Calculated properties

Ge$_{2}$ZrTiO$_{6}$ (space group #6), in the unit cell of Ge$_{2}$HfZrO$_{6}$ by SOGGA11-X => calculated minimum direct energy gap 5.706 eV
C20H28O4 (space group P-1) by DD-PBE0 => calculated minimum direct energy gap 5.785 eV
GaIn$_{4}$As$_{3}$P$_{2}$ (space group #160) by HSEsol => calculated minimum direct energy gap 0.580 eV, directional harmonic mean hole mass ⟨1/m$_{h}$*⟩⁻¹ 0.117 m₀
YAlO3 (space group R3c), on the lattice of BiAlO3 by hybrid DFT (HSE06) => calculated minimum direct energy gap 6.870 eV